Computed values

Mn2Pd3Au2 (C2/m) / r²SCAN / manganese electric field gradient (V$_{zz}$) 1.02 ×10²¹ V/m² / quadrupole asymmetry parameter for manganese 0.64 / magnitude of the Mn quadrupole coupling constant 8.14 MHz / highest nuclear quadrupole resonance frequency of manganese 2.29 MHz
CaAg$_{2}$MnBr$_{6}$ (R$\bar{3}$, rhombohedral) / r2SCAN+U+rVV10 / manganese electric field gradient (V$_{zz}$) -0.31 ×10²¹ V/m² / quadrupole asymmetry parameter for manganese 0.00 / magnitude of the Mn quadrupole coupling constant 2.48 MHz / highest nuclear quadrupole resonance frequency of manganese 0.744 MHz / bromine electric field gradient (V$_{zz}$) 7.91 ×10²¹ V/m² / quadrupole asymmetry parameter for bromine 0.98
Ga5O7(OH) (P63mc) / r²SCAN / hydrogen electric field gradient (V$_{zz}$) 3.73 ×10²¹ V/m² / quadrupole asymmetry parameter for hydrogen 0.00 / magnitude of the H quadrupole coupling constant 0.258 MHz / highest nuclear quadrupole resonance frequency of hydrogen 0.193 MHz
Sr$_{2}$Mg$_{3}$GaSn$_{4}$ (P$\bar{4}$m2, tetragonal) / r²SCAN / strontium electric field gradient (V$_{zz}$) 1.29 ×10²¹ V/m² / quadrupole asymmetry parameter for strontium 0.67 / magnitude of the Sr quadrupole coupling constant 9.53 MHz / highest nuclear quadrupole resonance frequency of strontium 1.53 MHz / gallium electric field gradient (V$_{zz}$) -2.61 ×10²¹ V/m² / quadrupole asymmetry parameter for gallium 0.00